## Ba2UZrO6 in C2/m
r2SCAN+U results
distance to the next valence band of its spin: 0.35 eV

## BiAmO3 in C2/m
DFT (r2SCAN) results
distance to the next valence band of its spin: 0.25 eV

## KPbMnCl5 in C2/c
r2SCAN+U+rVV10 results
distance to the next valence band of its spin: 0.19 eV

## KLiReF6 in P-31c
DFT (r2SCAN) results
distance to the next valence band of its spin: 0.00 eV